Computed values

RbBeP (space group P63/mmc); r²SCAN; conventional cell volume (6 atoms): 134.7 Å³
ZrTaCSn (space group P-3m1); PET-OMAD-S (machine-learned potential); unit cell volume: 131.2 Å³; number of formula units Z: 2
CaAg4PSb (space group R3m); PBE; unit cell volume (hexagonal axes): 443.7 Å³; number of formula units Z: 3
TaCu₂ (space group I4/mmm); HSEsol; conventional cell volume: 81.27 Å³; number of formula units Z: 2; volume per atom: 13.55 Å³
Rb₃Ge₄ (space group Immm); r²SCAN; volume of the unit cell (14 atoms): 467.5 Å³
KSe8 (space group I4/mmm); AM05; volume of the conventional unit cell (18 atoms): 641.0 Å³
CuAg₃In₂ (space group P2/m); SevenNet-l3i5 (machine-learned potential); unit cell volume (Z = 1): 111.5 Å³
AlB2-type vanadium diboride; r²SCAN; volume of the conventional unit cell: 23.25 Å³; number of atoms in the cell: 3
BaSrPtGe (space group R3m); HSE06; volume of the unit cell (hexagonal axes): 444.3 Å³; number of formula units Z: 3
Ba2AuAt (space group R-3m); r2SCAN+rVV10; volume of the conventional unit cell (hexagonal axes, Z = 3): 504.6 Å³; volume per atom: 42.05 Å³
La₂Zn₆PbSi₃ (space group P-6m2); PET-OMat-S (machine-learned potential); conventional cell volume: 240.8 Å³; number of atoms in the cell: 12
Cu3AgCd2Ge2S2Te6 (space group P1); PBEsol; volume of the conventional unit cell: 421.2 Å³; number of formula units Z: 1
Ti₆TaAl₅ (space group Cmmm); r²SCAN; cell volume: 390.5 Å³; number of formula units Z: 2
B2 ScIr (space group Pm-3m); vdW-DF-cx; unit cell volume (2 atoms): 32.56 Å³; volume per atom: 16.28 Å³
WMoS2Se2 (space group P3m1); PBE+D3(BJ); volume of the conventional unit cell: 111.3 Å³; number of formula units Z: 1
Au2Ag8InSn (space group Cm); PBEsol; conventional cell volume: 422.9 Å³; number of atoms in the cell: 24